BaAg2SnTeS3 in #1 / r2SCAN+rVV10 and r2SCAN (remark: signs depend on the cell's orientation) / piezo constant e31: 0.39 C m⁻² / piezo constant e32: 0.12 C m⁻² / piezo constant e33: 0.76 C m⁻² / piezo constant e34: -0.05 C m⁻² / piezo constant e35: 0.19 C m⁻² / piezo constant e36: 0.39 C m⁻²
YNbIr2Sb2 in #31 / r2SCAN (remark: signs depend on the cell's orientation) / piezo constant e15: 0.19 C m⁻² / piezo constant e24: 0.09 C m⁻² / piezo constant e31: 0.30 C m⁻² / piezo constant e32: 0.04 C m⁻² / piezo constant e33: 0.22 C m⁻²
K6InTe4Cl in #186 / r2SCAN+rVV10 and r2SCAN (remark: signs depend on the cell's orientation) / piezo constant e15: -0.07 C m⁻² / piezo constant e31: 0.04 C m⁻² / piezo constant e33: -0.36 C m⁻²
BeS in #160 / r2SCAN (remark: signs depend on the cell's orientation) / piezo constant e15: 0.13 C m⁻² / piezo constant e22: -0.15 C m⁻² / piezo constant e31: 0.13 C m⁻² / piezo constant e33: -0.28 C m⁻²
Hf2TiNi4Sb4 in #121 / r2SCAN (remark: signs depend on the cell's orientation) / piezo constant e14: -0.13 C m⁻² / piezo constant e36: -0.08 C m⁻²
Ga2Te2Se in #9 / r2SCAN+rVV10 and r2SCAN (remark: signs depend on the cell's orientation) / piezo constant e31: 0.02 C m⁻² / piezo constant e32: 0.11 C m⁻² / piezo constant e33: 0.17 C m⁻² / piezo constant e35: -0.06 C m⁻²
Mg2Co3O8 in P63mc / r2SCAN+U and HSE06 (remark: signs depend on the cell's orientation) / piezo constant e15: 0.22 C m⁻² / piezo constant e31: 0.23 C m⁻² / piezo constant e33: -0.11 C m⁻²
Lu5Y11O24 in #1 / r2SCAN (remark: signs depend on the cell's orientation) / piezo constant e21: -0.01 C m⁻² / piezo constant e22: 0.01 C m⁻² / piezo constant e23: -0.01 C m⁻² / piezo constant e24: -0.01 C m⁻² / piezo constant e25: -0.01 C m⁻² / piezo constant e26: 0.00 C m⁻²